Hf2RuAl3 (space group P63/mmc, hexagonal), +1.2% uniaxial strain along [11-20]; rMS-RPBEl; calculated band gap E_g: 0.00 eV